Calculated properties

* CoPt$_4$Fe$_5$ (P4/mmm): r2SCAN meta-GGA (remark: another spin order may be lower) total magnetic moment 19.15 μB per formula unit
* LiCuS (P63mc): r2SCAN meta-GGA total magnetic moment 0.00 μB per formula unit
* Al$_2$AuCr (P-1): r2SCAN meta-GGA total magnetic moment 0.00 μB per formula unit
* C15 NbCr2 (Fd-3m): DFT-LDA total magnetic moment 0.00 μB per formula unit